Calculated properties

* Al6GaP3As4 (R3m, rhombohedral): GFN1-xTB (tight binding) unit cell volume (hexagonal axes, 42 atoms) 912.3 Å³
* ZnSnSbAs (Cc, monoclinic): r2SCAN+rVV10 cell volume 445.8 Å³, number of atoms in the cell 16, volume per atom 27.86 Å³
* KSr2AsO (P4/mmm): WC conventional cell volume 123.2 Å³, number of formula units Z 1
* MoSi2-type Zr2Pd (I4/mmm): DFT (r2SCAN) cell volume V 120.3 Å³, number of atoms in the cell 6
* Y2HfS5 (Pbam, orthorhombic): DFT (r2SCAN) unit cell volume (16 atoms) 334.7 Å³
* NbSi3C4 (P3m1, trigonal): DFT (PBEsol) cell volume V (16 atoms) 179.7 Å³, volume per atom 11.23 Å³
* ordered Cd0.6Hg0.4S0.4Te0.6 (R3m, rhombohedral): Stillinger-Weber (force field) unit cell volume (hexagonal axes, 30 atoms) 900.0 Å³
* rock-salt PbSe (Fm-3m): DFT (r2SCAN) unit-cell volume 233.9 Å³, number of atoms in the cell 8
* MgScIrNi (F-43m, cubic): DFT (PBEsol) conventional cell volume 239.7 Å³, number of atoms in the cell 16
* SiSn (R3m, rhombohedral): PET-MAD-S 1.6 (machine-learned potential) unit cell volume (hexagonal axes) 1151 Å³, number of formula units Z 21, volume per atom 27.40 Å³
* EuNiGe2 (Cmcm, orthorhombic): DFT (r2SCAN) unit cell volume 299.5 Å³, number of atoms in the cell 16
* InGa5TlSb7 (R3m, rhombohedral): HSE12s volume of the conventional unit cell (hexagonal axes, Z = 3) 1294 Å³, volume per atom 30.82 Å³